| Formula | Space group | Case | Theory | Remark | Energy of formation [eV/atom] |
|---|---|---|---|---|---|
| RbTlSn2Cl6 | R3 | - | DFT (r2SCAN) | doubtful: it relaxed to a cell whose proportions differ from the given one's by over 8% | -1.4 |
| Ca2Ir2ZnSi | P4mm | - | DFT (LDA) | - | -0.6 |
| ZrxGe1−xO2 (x = 0.925) | P21/c | random alloy | DFT (r2SCAN) | - | -3.6 |
| Fe2MnSi | Fm-3m | - | r2SCAN+D4 | - | -0.2 |